| formula | symmetry | functional | result |
|---|---|---|---|
| Pt4Pd2GeSi2 | Immm | PBE | unit cell volume (Z = 2) 292.6 Å³ |
| CsNaPH | #156 | MACE-MPA-0 (machine-learned potential) | unit cell volume 110.5 Å³; number of atoms in the cell 4; volume per atom 27.62 Å³ |